Simulation summary

crystal; symmetry; theory; calculated min. direct gap [eV]; calculated E_g^SOC [eV]
Zn₂InO₂(PO₄); C2/c, #15; HSE; 4.16; 4.07